First-principles data

At the HSE06 level, a 2D sheet of ZrS2 shows a computed E_gap of 2.1 eV.